1. tantalum ruthenium phosphide (TaRuP) (space group Pnma): DFT-r2SCAN unit cell volume 167.4 Å³, number of atoms in the cell 12
2. iron telluride (FeTe) (space group P6<sub>3</sub>/mmc): DFT-PBEsol unit cell volume 69.15 Å³, number of formula units Z 2